Sn8Ge7Si (space group P3m1), neutral Sn vacancy (site 4 of 8), 48-atom cell, from the pure elements by SevenNet-0 (machine-learned potential) → formation energy 0.3 eV
Zr$_{2}$N$_{2}$Se (space group P-3m1) by DFT (r2SCAN) → average electron effective mass 0.43 m_e